First-principles data

crystal, space group, case, functional, phonon frequency below which 50% of the heat is carried for a grain size of 100 nm [cm^-1], phonon frequency below which 90% of the heat is carried for a grain size of 100 nm [cm^-1]
Mn1 O6 Sr2 W1, P2_1/c, T = 600 K, r²SCAN+U, 61, 355